DFT results

r2SCAN gives TaTc3 (Fm-3m) a D_calc of 13.00 g/cm3 and an electronic DOS g(E_F) of 1.186 per eV per atom. r2SCAN gives MgPd6BBi (No. 129) a D_calc of 10.51 g/cm3, a cohesive energy of 4.27 eV per atom and an electronic DOS g(E_F) of 0.569 per eV per atom. As measured, Tl3SiTe3 (triclinic, P-1) has a density of 7.37 g/cm³ (X-ray density from lattice parameters). r2SCAN predicts that Tl3SiTe3 (No. 148) has a D_calc of 6.92 g/cm3, a decomposition energy (negative if stable) of 27 meV per atom and a cohesive energy of 2.84 eV per atom. r2SCAN gives La2BaO4 (No. 194) a D_calc of 6.39 g/cm3, a decomposition energy (negative if stable) of 28 meV per atom and a cohesive energy of 6.44 eV per atom. Experimentally, WP (Pnma) has a density of 12.06 g/cm³ (MnP type, direct density measurement). PBE predicts that MnP-type WP (No. 62) has a D_calc of 12.13 g/cm3, a decomposition energy (negative if stable) of 29 meV per atom, a cohesive energy of 6.32 eV per atom and an electronic DOS g(E_F) of 0.41 per eV per atom. PBE gives half-Heusler PtTiGe (No. 216) a D_calc of 9.76 g/cm3, a decomposition energy (negative if stable) of -167 meV per atom and a cohesive energy of 5.72 eV per atom. r2SCAN+rVV10 predicts that CaK2H2F2 (No. 139) has a D_calc of 1.98 g/cm3, a decomposition energy (negative if stable) of 27 meV per atom and a cohesive energy of 3.49 eV per atom. r2SCAN gives CuLaAs (No. 143) (NM calculation) a D_calc of 6.40 g/cm3, a cohesive energy of 4.66 eV per atom and an electronic DOS g(E_F) of 0.245 per eV per atom. r2SCAN predicts that Ba4Zn2Ta2O11 (I4/mmm) has a D_calc of 7.46 g/cm3, a decomposition energy (negative if stable) of 35 meV per atom and a cohesive energy of 5.96 eV per atom. r2SCAN gives NbCuSrBaO6 (No. 216) a D_calc of 6.26 g/cm3, a decomposition energy (negative if stable) of 50 meV per atom and a cohesive energy of 5.66 eV per atom. r2SCAN predicts that Li10Pd2O7 (I-4m2) has a D_calc of 3.87 g/cm3, a decomposition energy (negative if stable) of 59 meV per atom and a cohesive energy of 3.98 eV per atom. r2SCAN+U gives Co4Cs3O8 (No. 81) a D_calc of 4.47 g/cm3.